Simulation summary

FeNi7 in P-6m2 | r2SCAN meta-GGA | μ_0M (r2SCAN): 1.11 T | self-consistent anisotropy field B_a at the r2SCAN level: 0.4 T | self-consistent r2SCAN energy-product limit: 226 kJ/m³ | hardness parameter κ from self-consistent r2SCAN calculations: 0.43